[r²SCAN] BiGa2S4 (space group P4/nnc): ΔHf = -0.72 eV atom⁻¹
[HSE] Ga2Al2P3Bi (space group P3m1) (remark: doubtful: it includes the strain energy of another functional's geometry): ΔHf = -0.39 eV atom⁻¹